Computed values

CoTi$_3$Cu$_4$ intermetallic in P4mm, No. 99 by SevenNet-l3i5 (machine-learned potential) => unit cell volume (8 atoms) 106.3 Å³
hafnium silicide Hf$_5$Si$_3$ in P6$_3$/mcm, No. 193 by LAK => unit cell volume 299.5 Å³, number of formula units Z 2
TaTi$_4$W$_5$ intermetallic in P4/mmm, No. 123 by r²SCAN => unit cell volume 160.7 Å³, number of formula units Z 1
lead zirconium oxide PbZrO$_4$ in P2/c, No. 13 by r²SCAN => unit cell volume 157.9 Å³, number of formula units Z 2
zirconium titanium molybdenum carbide Zr$_3$TiMoC$_4$ in Cm, No. 8 by r²SCAN => unit cell volume 236.7 Å³, number of formula units Z 2
burnt lime in P6$_3$/mmc, No. 194 by LDA => unit cell volume (Z = 2) 62.51 Å³
MnFeCo$_3$Ni$_3$ intermetallic in P$\bar{4}$m2, No. 115 by PBEsol => unit cell volume (8 atoms) 85.14 Å³
barium calcium tungsten oxide BaCaW$_2$O$_8$ in I$\bar{4}$, No. 82 by PBEsol => unit cell volume 353.1 Å³, number of formula units Z 2
Mg$_4$ZnSn intermetallic in P4/mmm, No. 123 by r²SCAN => unit cell volume 143.9 Å³, number of atoms in the cell 6
Sc$_2$BrCl$_2$ in C2/m, No. 12 by r2SCAN+rVV10 => unit cell volume (Z = 4) 502.8 Å³, volume per atom 25.14 Å³
TiCoAl2 in R-3m by PET-OMat-S (machine-learned potential) => unit cell volume (hexagonal axes, 12 atoms) 174.1 Å³, volume per atom 14.51 Å³
FeAsSe in P21/c by r²SCAN => unit cell volume 189.7 Å³, number of formula units Z 4